[r2SCAN meta-GGA] Nb₄AlSiN₂ (P6̄m2, hexagonal): volume of the conventional unit cell = 109.5 Å³, number of formula units Z = 1
[r2SCAN meta-GGA] KMnN₂ (Pnma, orthorhombic): unit cell volume = 238.4 Å³, number of formula units Z = 4
[HSE06 hybrid DFT] Ba₂AuP (R3m, rhombohedral): volume of the conventional unit cell (hexagonal axes, 12 atoms) = 451.2 Å³
[r2SCAN-L] SrSe2 (C2/c): volume of the conventional unit cell (Z = 4) = 351.9 Å³
[r2SCAN+rVV10] Sb₃(AsN₂)(N₃)₈ (P1̄, triclinic): unit cell volume (Z = 2) = 893.4 Å³
[DFT (PBEsol)] Ti3Ir2Ga3 (P-62m): unit cell volume = 123.7 Å³, number of formula units Z = 1
[HISS] Pd₃S (Cmcm, orthorhombic): unit cell volume = 249.7 Å³, number of atoms in the cell = 16
[HSE03] Ir2ZnAl (P4/mmm): cell volume = 53.79 Å³, number of formula units Z = 1
[PET-OMat-S (machine-learned potential)] diniobium carbide (P3̄m1, trigonal): cell volume V (3 atoms) = 42.91 Å³
[MACE-MPA-0+D3(BJ) (machine-learned potential)] W₂Mo₂S₃Se₅ (P3m1, trigonal): unit cell volume = 234.1 Å³, number of atoms in the cell = 12, volume per atom = 19.51 Å³
[rev-vdW-DF2] ordered Zr₃In₀.₅Ga₀.₅ (Pm3̄, cubic): unit cell volume (8 atoms) = 170.3 Å³
[r2SCAN meta-GGA] Sr₂Zn₄SnGe₃ (P4̄m2, tetragonal): unit cell volume (10 atoms) = 211.7 Å³
[r2SCAN+rVV10] ZnSnS₃ (R3m, rhombohedral): unit cell volume (hexagonal axes, Z = 3) = 323.4 Å³, volume per atom = 21.56 Å³
[HSE06 hybrid DFT] Sr3Lu4O9 (R3): cell volume V (hexagonal axes, 48 atoms) = 745.1 Å³
[GFN1-xTB (tight binding)] zinc-blende gallium nitride: unit-cell volume = 103.3 Å³, number of formula units Z = 4
[r2SCAN meta-GGA] V4Pd (Fmmm): unit cell volume (Z = 4) = 271.2 Å³, volume per atom = 13.56 Å³
[r2SCAN meta-GGA] BaSc(AsO4)2 (C2/m): unit cell volume = 384.7 Å³, number of atoms in the cell = 24, volume per atom = 16.03 Å³
[r2SCAN+rVV10] RaPdH2 (P4/mbm): cell volume (Z = 2) = 138.0 Å³
[r2SCAN+U+rVV10] Y₂CuO₄ (Cmce, orthorhombic): conventional cell volume (Z = 4) = 347.8 Å³
[r2SCAN+rVV10] BaPb4Se5 (I4/m): unit-cell volume = 609.2 Å³, number of formula units Z = 2
[SevenNet-l3i5 (machine-learned potential)] HfZrSi2O8 (I-4m2): unit cell volume = 267.7 Å³, number of formula units Z = 2
[DFT (PBEsol)] In₃AlP₃As (Aem2, orthorhombic): unit-cell volume (32 atoms) = 786.5 Å³
[SevenNet-l3i5 (machine-learned potential)] Zr₂CN (Fmmm, orthorhombic): unit-cell volume (Z = 16) = 817.4 Å³
[r2SCAN+rVV10] Pb₃ScAl₃O₆(PO₄)₂ (P321, trigonal): unit cell volume = 300.4 Å³, number of atoms in the cell = 23, volume per atom = 13.06 Å³
[DFT (PBEsol)] Sc2In2BN5 (Cm): unit cell volume (20 atoms) = 240.0 Å³, volume per atom = 12.00 Å³
[PET-MAD-S 1.6 (machine-learned potential)] Sn₂Zn₃Se₃Te₂ (R3̄m, rhombohedral): volume of the conventional unit cell (hexagonal axes, Z = 3) = 717.8 Å³
[PET-OMat-S (machine-learned potential)] Ag₇Cu₂ (I4/mmm, tetragonal): volume of the unit cell (Z = 2) = 296.5 Å³, volume per atom = 16.47 Å³
[revTPSS] Heusler Co₂FeGe (Fm3̄m, cubic): unit cell volume = 181.4 Å³, number of formula units Z = 4, volume per atom = 11.34 Å³
[PBE+D3(BJ)] BiSbSeTe2 (R3m): unit cell volume (hexagonal axes) = 460.5 Å³, number of atoms in the cell = 15
[PET-OMat-S (machine-learned potential)] NbGa (Pnma, orthorhombic): volume of the conventional unit cell = 135.3 Å³, number of atoms in the cell = 8, volume per atom = 16.91 Å³
[r2SCAN+rVV10] LaZnInTe₃ (P2₁/m, monoclinic): unit cell volume (Z = 2) = 415.6 Å³
[r2SCAN meta-GGA] CaLaCo₂Si₄ (Amm2, orthorhombic): unit cell volume = 276.9 Å³, number of atoms in the cell = 16